Computed values

With Boltzmann equation in PET-MAD, on a structure that the potential relaxed and DFT didn't, we obtain for Cs2MgSnTe4 (C2/c, monoclinic) (temperature: 300) a mean relative phonon linewidth at 300 K (BTE, machine-learning potential) of 8.57 %.